Computed values

DFT-r2SCAN run on monoclinic hafnium pyrovanadate in #15 finished: volume of the unit cell (Z = 4) = 674.0 Å³
HSE03 run on L11 PtCu in R-3m finished: unit cell volume (hexagonal axes, 6 atoms) = 82.45 Å³
r²SCAN+rVV10 run on NbMo3S8 in Imm2 finished: cell volume = 441.4 Å³, number of formula units Z = 2, volume per atom = 18.39 Å³
DFT-r2SCAN run on tetragonal AlSc3Ru2 in #123 finished: cell volume V (6 atoms) = 104.4 Å³
SevenNet-0 (machine-learned potential) run on monoclinic K2PbGe2Te4 in #12 finished: volume of the conventional unit cell (18 atoms) = 610.4 Å³
DFT-PBEsol run on monoclinic IrSbTe in #14 finished: unit cell volume (12 atoms) = 273.6 Å³
HSE06+D3 run on monoclinic K2LaBiSe4 in #10 finished: conventional cell volume = 237.1 Å³, number of formula units Z = 1
DFT (LDA) run on monoclinic InGaSe2Te in #8 finished: unit cell volume (Z = 4) = 539.5 Å³
DFT-PBEsol run on tetragonal RuPt2Au in #123 finished: cell volume V (4 atoms) = 60.36 Å³
DFT-PBEsol run on orthorhombic TaWNb in #38 finished: volume of the unit cell (12 atoms) = 201.8 Å³, volume per atom = 16.82 Å³
DFT (LDA) run on cadmoselite (cadmium selenide) finished: volume of the unit cell (4 atoms) = 110.2 Å³
DFT-PBEsol run on cubic Na3TeF in #221 finished: unit cell volume (5 atoms) = 101.3 Å³